DFT results

## NaAg3Ti2Se6 in P31m
r2SCAN+rVV10 results
unit cell volume (Z = 2): 547.2 Å³
volume per atom: 22.80 Å³

## AgGaSeS in I212121
GGA-PBE results
cell volume (16 atoms): 383.9 Å³

## Hg3S2Se in Cm
r²SCAN results
cell volume: 656.0 Å³
number of atoms in the cell: 24

## K9Ca3Rh4Si4 in P4/nmm
r²SCAN results
unit-cell volume: 1859 Å³
number of atoms in the cell: 40

## AlVO3 in R-3
r2SCAN+U results
unit cell volume (hexagonal axes, 30 atoms): 280.2 Å³

## Sr2Fe2OS2F2 in I4/mmm
r2SCAN+rVV10 results
unit cell volume: 287.0 Å³
number of atoms in the cell: 18

## CsF3 (cesium trifluoride) in I4/mcm
r²SCAN results
unit cell volume (16 atoms): 332.0 Å³
volume per atom: 20.75 Å³

## 1T-HfTe2 in P-3m1
vdW-DF3-opt2 results
unit cell volume (3 atoms): 88.68 Å³

## GaSb3O6 in P21
r2SCAN+rVV10 results
unit-cell volume (20 atoms): 318.8 Å³
volume per atom: 15.94 Å³

## CsCuH4 in I4/mcm
r²SCAN results
unit cell volume (Z = 4): 431.3 Å³

## Si2GeC in P-4m2
r²SCAN results
unit cell volume (Z = 1): 60.27 Å³
volume per atom: 15.07 Å³

## CuB2C8N8 in C2/m
r2SCAN+D3(BJ) results
unit-cell volume (Z = 2): 561.8 Å³

## LiPd2Sb in Fm-3m
r²SCAN results
unit-cell volume: 254.3 Å³
number of formula units Z: 4

## Fe12As5 in R32
r2SCAN+rVV10 results
volume of the unit cell (hexagonal axes): 654.3 Å³
number of formula units Z: 3
volume per atom: 12.83 Å³

## Be2CuScTe4 in C2
SevenNet-0+D3(BJ) (machine-learned potential) results
remark: doubtful: it relaxed to a cell whose proportions differ from the given one's by over 8%
volume of the conventional unit cell: 404.9 Å³
number of formula units Z: 2

## Hf4GeSb7 in Pm
r²SCAN results
unit cell volume (12 atoms): 277.1 Å³

## Hg3Be2Se5 in R3m
r²SCAN results
cell volume V (hexagonal axes, 30 atoms): 728.1 Å³
volume per atom: 24.27 Å³

## TiSiO4 (titanium orthosilicate) in P-3m1
rigid-ion Morse (force field) results
unit-cell volume: 239.9 Å³
number of atoms in the cell: 12

## δ-lithium aluminate
GGA-PBEsol results
unit cell volume: 125.1 Å³
number of formula units Z: 4
volume per atom: 7.818 Å³

## BaGa2B2O7 in R32
HSE results
unit-cell volume (hexagonal axes, 36 atoms): 564.0 Å³

## La2Pd2Ga in C2/m
r²SCAN results
cell volume V (20 atoms): 473.2 Å³

## RbLuSe2 in R-3m
GGA-PBE results
unit-cell volume (hexagonal axes): 359.5 Å³
number of atoms in the cell: 12

## Ru5Ir4 in I4/mmm
GGA-PBEsol results
volume of the unit cell (18 atoms): 245.7 Å³
volume per atom: 13.65 Å³

## Sr2H2ICl in P4mm
r²SCAN results
cell volume V (Z = 1): 140.0 Å³
volume per atom: 23.33 Å³